Computed values

compound  symmetry  case  method  result
tetragonal PtIrSrGe2  P4/nmm, No. 129  -  r²SCAN  real part of the relative permittivity at 633 nm -5.1; Im(ε) at 633 nm 17
(100) monoclinic NiPdCo surface  C2/m, No. 12  15.9 Å thin film  r2SCAN+rVV10  magnetization M 1.04 μB/atom